rev-vdW-DF2 predicts that trigonal cesium selenide Cs2Se in P-3m1 has a net magnetic moment of 0.00 μB per formula unit. PBE gives hexagonal intermetallic CaIn2Bi2 in P63/mmc a net magnetic moment of 0.00 μB per formula unit. r2SCAN gives tetragonal titanium silicide Ti2Si in I4/mcm a net magnetic moment of 0.00 μB per formula unit. PBEsol predicts that Fe3Ir4 in I4/mmm (remark: doubtful) has a net magnetic moment of 6.54 μB per formula unit. HSE06 predicts that orthorhombic intermetallic NbFeNiIn in Imm2 (remark: another spin order may be lower) has a net magnetic moment of 2.14 μB per formula unit. r2SCAN predicts that Ta2Co3Si in Cmcm (remark: the magnetic order is undecided) has a net magnetic moment of 0.00 μB per formula unit. r2SCAN predicts that AgMg(SO4)2 in C2/m has a net magnetic moment of 0.00 μB per formula unit. HSE06 predicts that TaBr4Cl in P-1 has a net magnetic moment of 0.00 μB per formula unit. r2SCANh predicts that rhombohedral ZnInPTe in R3m has a net magnetic moment of 0.00 μB per formula unit. r2SCAN gives MnFeCo3Ni2Pd in C2/c (remark: another spin order may be lower) a net magnetic moment of 13.96 μB per formula unit. TM gives orthorhombic intermetallic Fe5Pt6Ni in Cmmm a net magnetic moment of 18.64 μB per formula unit. PBEsol+SOC gives tetragonal silver copper aluminum oxide AgCu2AlO4 in I-42m (remark: another spin order may be lower) a net magnetic moment of 1.98 μB per formula unit. PBEsol gives tetragonal iron nitride Fe4N3 in I4/mmm a net magnetic moment of 7.61 μB per formula unit. r2SCAN predicts that beta-Fe4Se5 has a net magnetic moment of 0.00 μB per formula unit. HSEsol predicts that cubic rubidium thorium iodide Rb2ThI6 in Fm-3m has a net magnetic moment of 0.00 μB per formula unit. PBE gives tetragonal FeBiAsS in P4/nmm (remark: another spin order may be lower) a net magnetic moment of 1.95 μB per formula unit. r2SCAN predicts that Cs4K2CuSi2O8 in P42/mnm has a net magnetic moment of 1.00 μB per formula unit. r2SCAN+rVV10 gives cubic cesium europium tin chloride Cs2EuSnCl6 in Fm-3m a net magnetic moment of 7.0 μB per formula unit. r2SCAN predicts that Sr4CaO5 in I4/m has a net magnetic moment of 0.00 μB per formula unit. HSE06 gives triclinic Cd15Ga16GeO16N16 in P1 a net magnetic moment of 0.00 μB per formula unit. r2SCAN gives infinite-layer BaFeO2 a net magnetic moment of 0.00 μB per formula unit. r2SCAN gives orthorhombic calcium tin nitride Ca2SnN2 in Cmce a net magnetic moment of 0.00 μB per formula unit. PBEsol predicts that CuCr2O4 in Fd-3m has a net magnetic moment of 5.00 μB per formula unit. LDA predicts that rhombohedral intermetallic Ru2CoNi2Al3 in R3m (remark: another spin order may be lower) has a net magnetic moment of 2.30 μB per formula unit.